First-principles data

Calculations on Au1 Ni1 Ta6 in Pm-3, no. 200 with r2SCAN yield an electric field gradient V<sub>zz</sub> at Ta of 14.1 ×10²¹ V/m², a (V<sub>xx</sub> − V<sub>yy</sub>)/V<sub>zz</sub> at the Ta site of 0.19, a Ta quadrupolar coupling constant C<sub>Q</sub> (absolute value) of 1079 MHz, a highest NQR transition frequency for Ta of 230 MHz, an electric field gradient V<sub>zz</sub> at Ni of 0.00 ×10²¹ V/m² and an electric field gradient V<sub>zz</sub> at Au of 0.00 ×10²¹ V/m².

Calculations on Sr2Pt2Sn in Immm with r2SCAN yield an electric field gradient V<sub>zz</sub> at Sr of -6.20 ×10²¹ V/m², a (V<sub>xx</sub> − V<sub>yy</sub>)/V<sub>zz</sub> at the Sr site of 0.64, a Sr quadrupolar coupling constant C<sub>Q</sub> (absolute value) of 45.8 MHz, a highest NQR transition frequency for Sr of 7.36 MHz and an electric field gradient V<sub>zz</sub> at Sn of 3.86 ×10²¹ V/m².

With r2SCAN, we obtain for Ga2 Sr3 Zn4 in C2/m, no. 12 an electric field gradient V<sub>zz</sub> at Ga of 3.54 ×10²¹ V/m², a (V<sub>xx</sub> − V<sub>yy</sub>)/V<sub>zz</sub> at the Ga site of 0.26, a Ga quadrupolar coupling constant C<sub>Q</sub> (absolute value) of 14.6 MHz and a highest NQR transition frequency for Ga of 7.39 MHz.

Calculations on Ag1 Mn1 Zn1 in P4/nmm, no. 129 with r2SCAN yield an electric field gradient V<sub>zz</sub> at Zn of -0.24 ×10²¹ V/m², a (V<sub>xx</sub> − V<sub>yy</sub>)/V<sub>zz</sub> at the Zn site of 0.00, a Zn quadrupolar coupling constant C<sub>Q</sub> (absolute value) of 0.722 MHz and a highest NQR transition frequency for Zn of 0.217 MHz.

Calculations on Tl2MnGeTe4 in I-42m with r2SCAN+rVV10 yield an electric field gradient V<sub>zz</sub> at Ge of 0.86 ×10²¹ V/m², a (V<sub>xx</sub> − V<sub>yy</sub>)/V<sub>zz</sub> at the Ge site of 0.01, a Ge quadrupolar coupling constant C<sub>Q</sub> (absolute value) of 4.05 MHz, a highest NQR transition frequency for Ge of 0.676 MHz, an electric field gradient V<sub>zz</sub> at Te of 46.9 ×10²¹ V/m² and a (V<sub>xx</sub> − V<sub>yy</sub>)/V<sub>zz</sub> at the Te site of 0.07.

Calculations on ZrCu2Zn20 in Fd-3m with r2SCAN yield an electric field gradient V<sub>zz</sub> at Zr of 0.00 ×10²¹ V/m², an electric field gradient V<sub>zz</sub> at Cu of -2.48 ×10²¹ V/m², a (V<sub>xx</sub> − V<sub>yy</sub>)/V<sub>zz</sub> at the Cu site of 0.00, a Cu quadrupolar coupling constant C<sub>Q</sub> (absolute value) of 13.2 MHz and a highest NQR transition frequency for Cu of 6.61 MHz.

With r2SCAN+rVV10, we obtain for Ag1 Cs2 Se4 Ta1 in Fddd, no. 70 an electric field gradient V<sub>zz</sub> at Ta of -3.20 ×10²¹ V/m², a (V<sub>xx</sub> − V<sub>yy</sub>)/V<sub>zz</sub> at the Ta site of 0.57, a Ta quadrupolar coupling constant C<sub>Q</sub> (absolute value) of 245 MHz, a highest NQR transition frequency for Ta of 50.7 MHz, an electric field gradient V<sub>zz</sub> at Se of 9.77 ×10²¹ V/m² and a (V<sub>xx</sub> − V<sub>yy</sub>)/V<sub>zz</sub> at the Se site of 0.40.

Calculations on KNaAgF6 in C2 with r2SCAN yield an electric field gradient V<sub>zz</sub> at K of -1.07 ×10²¹ V/m², a (V<sub>xx</sub> − V<sub>yy</sub>)/V<sub>zz</sub> at the K site of 0.61, a K quadrupolar coupling constant C<sub>Q</sub> (absolute value) of 1.56 MHz, a highest NQR transition frequency for K of 0.829 MHz, an electric field gradient V<sub>zz</sub> at Na of 0.86 ×10²¹ V/m² and a (V<sub>xx</sub> − V<sub>yy</sub>)/V<sub>zz</sub> at the Na site of 0.30.

With r2SCAN+rVV10, we obtain for As1 Ga1 Se5 Sr2 in Cmc2<sub>1</sub>, no. 36 an electric field gradient V<sub>zz</sub> at Ga of -2.58 ×10²¹ V/m², a (V<sub>xx</sub> − V<sub>yy</sub>)/V<sub>zz</sub> at the Ga site of 0.74, a Ga quadrupolar coupling constant C<sub>Q</sub> (absolute value) of 10.7 MHz, a highest NQR transition frequency for Ga of 5.80 MHz, an electric field gradient V<sub>zz</sub> at As of -8.90 ×10²¹ V/m² and a (V<sub>xx</sub> − V<sub>yy</sub>)/V<sub>zz</sub> at the As site of 0.17.

Calculations on Ag2BiAsS4 in Imma with r2SCAN yield an electric field gradient V<sub>zz</sub> at Bi of -3.53 ×10²¹ V/m², a (V<sub>xx</sub> − V<sub>yy</sub>)/V<sub>zz</sub> at the Bi site of 0.26, a Bi quadrupolar coupling constant C<sub>Q</sub> (absolute value) of 36.0 MHz, a highest NQR transition frequency for Bi of 5.97 MHz, an electric field gradient V<sub>zz</sub> at As of 0.159 ×10²¹ V/m² and a (V<sub>xx</sub> − V<sub>yy</sub>)/V<sub>zz</sub> at the As site of 0.56.

Calculations on I4 Rb3 Tl1 in I4/mmm, no. 139 with r2SCAN+rVV10 yield an electric field gradient V<sub>zz</sub> at Tl of -2.89 ×10²¹ V/m² and a (V<sub>xx</sub> − V<sub>yy</sub>)/V<sub>zz</sub> at the Tl site of 0.00.

With r2SCAN+rVV10, we obtain for Au2Bi2Sb in R-3m an electric field gradient V<sub>zz</sub> at Bi of -2.15 ×10²¹ V/m², a (V<sub>xx</sub> − V<sub>yy</sub>)/V<sub>zz</sub> at the Bi site of 0.00, a Bi quadrupolar coupling constant C<sub>Q</sub> (absolute value) of 21.9 MHz, a highest NQR transition frequency for Bi of 3.65 MHz, an electric field gradient V<sub>zz</sub> at Sb of 3.14 ×10²¹ V/m² and a (V<sub>xx</sub> − V<sub>yy</sub>)/V<sub>zz</sub> at the Sb site of 0.00.

Calculations on Ba2GaSbS5 in Pnma with r2SCAN+rVV10 yield an electric field gradient V<sub>zz</sub> at Ba of 2.15 ×10²¹ V/m², a (V<sub>xx</sub> − V<sub>yy</sub>)/V<sub>zz</sub> at the Ba site of 0.99, a Ba quadrupolar coupling constant C<sub>Q</sub> (absolute value) of 12.3 MHz, a highest NQR transition frequency for Ba of 7.05 MHz, an electric field gradient V<sub>zz</sub> at Ga of 4.93 ×10²¹ V/m² and a (V<sub>xx</sub> − V<sub>yy</sub>)/V<sub>zz</sub> at the Ga site of 0.93.

With r2SCAN, we obtain for Au3 Ca2 Ga4 Zn1 in P-4m2, no. 115 an electric field gradient V<sub>zz</sub> at Ca of 1.32 ×10²¹ V/m², a (V<sub>xx</sub> − V<sub>yy</sub>)/V<sub>zz</sub> at the Ca site of 0.04, a Ca quadrupolar coupling constant C<sub>Q</sub> (absolute value) of 1.30 MHz, a highest NQR transition frequency for Ca of 0.278 MHz, an electric field gradient V<sub>zz</sub> at Zn of -1.41 ×10²¹ V/m² and a (V<sub>xx</sub> − V<sub>yy</sub>)/V<sub>zz</sub> at the Zn site of 0.00.

With r2SCAN, we obtain for Ag6 Ba1 F12 in R-3m, no. 166 an electric field gradient V<sub>zz</sub> at Ag of 4.42 ×10²¹ V/m², a (V<sub>xx</sub> − V<sub>yy</sub>)/V<sub>zz</sub> at the Ag site of 0.87, an electric field gradient V<sub>zz</sub> at Ba of 9.48 ×10²¹ V/m², a (V<sub>xx</sub> − V<sub>yy</sub>)/V<sub>zz</sub> at the Ba site of 0.01, a Ba quadrupolar coupling constant C<sub>Q</sub> (absolute value) of 54.1 MHz and a highest NQR transition frequency for Ba of 27.0 MHz.

Calculations on Cl8 Mn1 Na6 in Fm-3m, no. 225 with r2SCAN+U yield an electric field gradient V<sub>zz</sub> at Na of 0.23 ×10²¹ V/m², a (V<sub>xx</sub> − V<sub>yy</sub>)/V<sub>zz</sub> at the Na site of 0.55, a Na quadrupolar coupling constant C<sub>Q</sub> (absolute value) of 0.568 MHz, a highest NQR transition frequency for Na of 0.298 MHz and an electric field gradient V<sub>zz</sub> at Mn of 0.00 ×10²¹ V/m².

Calculations on Br6 Na1 Np1 Rb2 in P2<sub>1</sub>/c, no. 14 with r2SCAN+U yield an electric field gradient V<sub>zz</sub> at Rb of -1.26 ×10²¹ V/m², a (V<sub>xx</sub> − V<sub>yy</sub>)/V<sub>zz</sub> at the Rb site of 0.18, a Rb quadrupolar coupling constant C<sub>Q</sub> (absolute value) of 4.08 MHz, a highest NQR transition frequency for Rb of 2.05 MHz, an electric field gradient V<sub>zz</sub> at Na of -0.142 ×10²¹ V/m² and a (V<sub>xx</sub> − V<sub>yy</sub>)/V<sub>zz</sub> at the Na site of 0.98.

With r2SCAN+rVV10, we obtain for TiTe2 in R-3m an electric field gradient V<sub>zz</sub> at Ti of -3.00 ×10²¹ V/m², a (V<sub>xx</sub> − V<sub>yy</sub>)/V<sub>zz</sub> at the Ti site of 0.00, a Ti quadrupolar coupling constant C<sub>Q</sub> (absolute value) of 17.9 MHz, a highest NQR transition frequency for Ti of 3.84 MHz, an electric field gradient V<sub>zz</sub> at Te of -12.3 ×10²¹ V/m² and a (V<sub>xx</sub> − V<sub>yy</sub>)/V<sub>zz</sub> at the Te site of 0.01.

With r2SCAN, we obtain for Ba6RhAu2O in P21/c an electric field gradient V<sub>zz</sub> at Rh of -1.77 ×10²¹ V/m², a (V<sub>xx</sub> − V<sub>yy</sub>)/V<sub>zz</sub> at the Rh site of 0.54, an electric field gradient V<sub>zz</sub> at O of 1.29 ×10²¹ V/m², a (V<sub>xx</sub> − V<sub>yy</sub>)/V<sub>zz</sub> at the O site of 0.42, an O quadrupolar coupling constant C<sub>Q</sub> (absolute value) of 0.797 MHz and a highest NQR transition frequency for O of 0.231 MHz.

Calculations on TbRuGa3 in Pm-3m with r2SCAN yield an electric field gradient V<sub>zz</sub> at Ru of 3.03 ×10²¹ V/m², a (V<sub>xx</sub> − V<sub>yy</sub>)/V<sub>zz</sub> at the Ru site of 0.00, a Ru quadrupolar coupling constant C<sub>Q</sub> (absolute value) of 33.7 MHz and a highest NQR transition frequency for Ru of 10.1 MHz.

With r2SCAN, we obtain for Cu1 Ga2 Gd3 Mg3 in P-62m, no. 189 an electric field gradient V<sub>zz</sub> at Ga of -5.37 ×10²¹ V/m², a (V<sub>xx</sub> − V<sub>yy</sub>)/V<sub>zz</sub> at the Ga site of 0.13, a Ga quadrupolar coupling constant C<sub>Q</sub> (absolute value) of 22.2 MHz and a highest NQR transition frequency for Ga of 11.1 MHz.

Calculations on C<sub>30</sub>H<sub>30</sub>CoF<sub>6</sub>N<sub>6</sub>O<sub>2</sub> in P-1, no. 2 with r2SCAN+rVV10 yield an electric field gradient V<sub>zz</sub> at Co of 11.9 ×10²¹ V/m², a (V<sub>xx</sub> − V<sub>yy</sub>)/V<sub>zz</sub> at the Co site of 0.70, a Co quadrupolar coupling constant C<sub>Q</sub> (absolute value) of 121 MHz, a highest NQR transition frequency for Co of 24.6 MHz, an electric field gradient V<sub>zz</sub> at O of 12.1 ×10²¹ V/m² and a (V<sub>xx</sub> − V<sub>yy</sub>)/V<sub>zz</sub> at the O site of 0.83.

Calculations on Hf1 Mn1 Rh6 in P4/mmm, no. 123 with r2SCAN yield an electric field gradient V<sub>zz</sub> at Hf of -1.33 ×10²¹ V/m², a (V<sub>xx</sub> − V<sub>yy</sub>)/V<sub>zz</sub> at the Hf site of 0.00, a Hf quadrupolar coupling constant C<sub>Q</sub> (absolute value) of 108 MHz, a highest NQR transition frequency for Hf of 23.2 MHz, an electric field gradient V<sub>zz</sub> at Mn of 0.33 ×10²¹ V/m² and a (V<sub>xx</sub> − V<sub>yy</sub>)/V<sub>zz</sub> at the Mn site of 0.00.

Calculations on As3 Cs1 Hf2 O12 in R-3c, no. 167 with r2SCAN yield an electric field gradient V<sub>zz</sub> at Cs of -11.7 ×10²¹ V/m², a (V<sub>xx</sub> − V<sub>yy</sub>)/V<sub>zz</sub> at the Cs site of 0.00, a Cs quadrupolar coupling constant C<sub>Q</sub> (absolute value) of 0.970 MHz, a highest NQR transition frequency for Cs of 0.208 MHz, an electric field gradient V<sub>zz</sub> at Hf of -6.48 ×10²¹ V/m² and a (V<sub>xx</sub> − V<sub>yy</sub>)/V<sub>zz</sub> at the Hf site of 0.00.